{"formula": "Heusler Ni2HfAl", "sg": "#225", "xc": "LAK", "conventional cell volume (Z = 4) [Å³]": 229.3}
{"formula": "MnCo2Ga4", "sg": "#123", "xc": "r2SCAN", "conventional cell volume [Å³]": 93.31, "number of atoms in the cell": 7}
{"formula": "Li2CdGeS3Te", "sg": "Cm", "xc": "MACE-MPA-0 (machine-learned potential)", "conventional cell volume (16 atoms) [Å³]": 385.1}
{"formula": "Hf2TiSiGe", "sg": "#26", "xc": "HISS", "conventional cell volume (Z = 2) [Å³]": 173.3}
{"formula": "BaPtAl2", "sg": "Cmcm", "xc": "r2SCAN", "conventional cell volume (Z = 4) [Å³]": 391.6}
{"formula": "CsS", "sg": "#71", "xc": "PBEsol+D3", "conventional cell volume (8 atoms) [Å³]": 322.1}
{"formula": "ZnPt2Ga", "sg": "#139", "xc": "r2SCAN", "conventional cell volume [Å³]": 115.2, "number of formula units Z": 2}
{"formula": "Ge3Si2C", "sg": "P3m1", "xc": "GFN1-xTB (tight binding)", "conventional cell volume (12 atoms) [Å³]": 237.1}